When Y2Au2Al3 in C2/m is calculated with DFT-r2SCAN, the bulk modulus is 102 GPa.